First-principles data

DFT-LDA run on orthorhombic VFeCoPt in Pmmm, orthorhombic (remark: doubtful) finished: average DOS within approximately ±0.2 eV of the Fermi level = 0.886 states/eV per atom, ⟨vF⟩ = 2.618 10⁵ m/s, spin polarization ratio near the Fermi energy = -23.85 %, maximum local spin moment = 1.628 μ_B
r2SCAN meta-GGA run on orthorhombic Sc5PS4 in Immm, orthorhombic finished: interband part of Im ε(ω) at a photon energy of 0.5 eV = 6.0, interband part of Im ε(ω) at a photon energy of 0.75 eV = 2.2, interband part of Im ε(ω) at a photon energy of 1 eV = 1.5, interband part of Im ε(ω) at a photon energy of 1.25 eV = 1.4, interband part of Im ε(ω) at a photon energy of 1.5 eV = 1.4, interband part of Im ε(ω) at a photon energy of 2 eV = 1.8